Compound, Space group, Case, Theory, Remark, Result
Cu3TaTeSe3, R3m, at 300 K, r2SCAN, -, median phonon mean free path for heat conduction 100 nm; median vg (heat carriers) 1.8 km/s; median τ of heat-carrying phonons 57 ps
CaO2, Immm, -, r2SCAN, -, mh* along b 1.2 m₀; hole mass along the a-axis 1.3 m₀; hole mass parallel to the c-axis 1.4 m₀
orthorhombic InAl2AsSb2, "Imm2, No. 44", "(010) face, d_slab = 6.5 Å", HSE06, -, theoretical minimum direct energy gap 0.991 eV
orthorhombic BaMgSe2, "Pnma, No. 62", absolute temperature 300 K, r2SCAN+rVV10, -, percentage ratio of third-order to harmonic forces under classical thermal sampling 20; 100 × τ_4ph⁻¹/τ_total⁻¹ for heat-carrying modes 11; percent of lattice heat conduction due to interband phonon tunneling 15
rhombohedral Na8GeSi6O18, "R-3m, No. 166", -, HSE06, -, theoretical band gap Eg 6.18 eV
triclinic Fe(N2H5)2(SO4)2, "P-1, No. 2", -, r2SCAN+rVV10, -, crystal density 2.45 g/cc; decomposition energy (negative if stable) 110 meV/atom; atomization energy per atom 3.94 eV per atom
orthorhombic Th2Co2Au, "Cmmm, No. 65", -, r2SCAN, -, density of electronic states at εF 0.88 per eV per atom
rhombohedral Na2Li2SrP2, "R-3m, No. 166", "(11-20) face, d_slab = 4.4 Å", r2SCAN, -, surface IP 2.91 eV
orthorhombic AgB3O5, "Pna21, No. 33", -, r2SCAN, -, zz component of the Ag electric-field-gradient tensor in its principal axis system 7.86 ×10²¹ V/m²; ηQ(Ag) 0.80
Cs4TeO5, I4, -, r2SCAN, -, V/N 23.9 Å^3/atom
trigonal PmTa26C27, "P-3m1, No. 164", -, r2SCAN, -, incompressibility 327 GPa
cubic OsSi2, "Fm-3m, No. 225", using the FeSi2 cell parameters, PBEsol, -, lowest Γ-point phonon frequency excluding acoustic modes (imaginary reported as negative) 390.3 cm⁻¹
monoclinic C22H14N2, "P21/c, No. 14", under an applied pressure of 3 GPa, r2SCAN+D3(BJ), -, theoretical band gap Eg 2.09 eV
tetragonal TlAgS, "P4/nmm, No. 129", -, HSE06, -, V/N 24.7 Å^3/atom
orthorhombic GaAl2PSb2, "Imm2, No. 44", -, sX-LDA, -, theoretical band gap Eg 0.81 eV
tetragonal NdBi2O4I, "P4/mmm, No. 123", -, r2SCAN, -, second-order elastic constant C11 159 GPa; second-order elastic constant C12 75.5 GPa; second-order elastic constant C13 32.3 GPa; second-order elastic constant C33 79.1 GPa; second-order elastic constant C44 24.6 GPa; second-order elastic constant C66 72.6 GPa
monoclinic Ag2Pt(NH3)4(C2O4)2, "P21/c, No. 14", -, r2SCAN+rVV10, -, energy above hull (E_hull) 149 meV/atom; atomization energy per atom 4.32 eV per atom; crystal density 3.57 g/cc; ΔEf with SOC -0.661 eV per atom
"P-3m1 SrMg2Bi2(10-11) on Pnnm CaBr2(100), fit 3", -, -, r2SCAN+rVV10 with HSE06 band edges, -, valence band lineup (SrMg2Bi2 measured from CaBr2) 4.44 eV; conduction band lineup (SrMg2Bi2 measured from CaBr2) -0.884 eV
monoclinic SrZrGeO5, "C2/c, No. 15", absolute temperature 300 K, r2SCAN, -, 50% thermal conductivity accumulation frequency at 100 nm grain size 117 cm⁻¹; 90% thermal conductivity accumulation frequency at 100 nm grain size 554 cm⁻¹
tetragonal Pt12AgSn3, "P4/mmm, No. 123", -, r2SCAN, -, average net Bader charge per Pt atom -0.34 e; average net Bader charge per Ag atom 0.31 e; average net Bader charge per Sn atom 1.25 e
Ca4TbO(BO3)3, Cm, -, r2SCAN, without LO-TO splitting, maximum zone-center phonon frequency (no LO-TO splitting) 1354 cm⁻¹
tetragonal Sr2CuRuO6, "P4/mbm, No. 127", -, r2SCAN, -, net spin moment 0.00 μB per atom
Rb2TmBiS4, P2/m, -, r2SCAN+rVV10, -, V/N 27.2 Å^3/atom
pyrite-type NiSe2, "Pa-3, No. 205", -, B3LYP, in its own antiferromagnetic order, net spin moment 0.00 μB per atom